DFT results

Formula  Space group  Method  Volume of the unit cell [Å³]  Number of formula units Z  Volume per atom [Å³]
BiSbI6  P312  r2SCAN+D4  347.1  1  43.39